First-principles data

compound, symmetry, case, functional, hole effective mass mh* harmonically averaged over directions [m₀]
NaLiMgS2, I-4m2, -, LDA, 0.941
Cd₅Hg₃S₈, P3m1, +1.6% biaxial strain parallel to (11-20), GLLB-SC, 0.355